Calculated properties

Q: What does r2SCAN + SOC give for free holes in AlLiGe (F$\bar{4}$3m) (remark: The undoped crystal's own electrons and holes change the coefficient by 10 μV/K or more up to 10¹⁸ per cm³ at 300 K, up to 10¹⁹ at 600 K and up to 10²⁰ at 900 K, and the second set's often at heavier doping and lower temperature too. Those values hang on the gap, and on giving electrons and holes the same relaxation time. r2SCAN usually makes a gap too narrow. HSE06 gives these bands a gap of 0.35 eV)?
A: The Seebeck coefficient (1e+18 cm⁻³ doping, 600 K) is 55 μV/K, the Seebeck coefficient (1e+19 cm⁻³ doping, 600 K) is 264 μV/K, the Seebeck coefficient (1e+20 cm⁻³ doping, 600 K) is 179 μV/K and the Seebeck coefficient (1e+21 cm⁻³ doping, 600 K) is 59 μV/K.

Task: estimate the HSE06 + SOC result for free holes in BiYO$_{4}$ (P2/c).
Answer: Seebeck coefficient (1e+18 cm⁻³ doping, 600 K) 760 μV/K, Seebeck coefficient (1e+19 cm⁻³ doping, 600 K) 562 μV/K, Seebeck coefficient (1e+20 cm⁻³ doping, 600 K) 365 μV/K and Seebeck coefficient (1e+21 cm⁻³ doping, 600 K) 180 μV/K

Q: What does HSE06 + SOC give for holes in Ba3InB9O18 (P63/m)?
A: The Seebeck coefficient (1e+18 cm⁻³ doping, 600 K) is 758 μV/K, the Seebeck coefficient (1e+19 cm⁻³ doping, 600 K) is 560 μV/K, the Seebeck coefficient (1e+20 cm⁻³ doping, 600 K) is 362 μV/K and the Seebeck coefficient (1e+21 cm⁻³ doping, 600 K) is 165 μV/K.

Task: estimate the r2SCAN + SOC result for electrons in In2Ga3As3S3 (Pmm2).
Answer: Seebeck coefficient (1e+18 cm⁻³ doping, 600 K) -328 μV/K, Seebeck coefficient (1e+19 cm⁻³ doping, 600 K) -151 μV/K and Seebeck coefficient (1e+20 cm⁻³ doping, 600 K) -68 μV/K